{"compound": "AgGaTe2", "space_group": "I-42d", "method": "Meep, on r2SCAN with the gap of HSE06", "metalens zone efficiency at 532 nm [%]": 10.2}